Computed values

Crystal & Space group & Case & Method & Work function Φ [eV] \\
\hline
orthorhombic Zr₆ZnIn₅ intermetallic & Cmmm & (1 3 2) face & DFT (r2SCAN) & 4.16 \\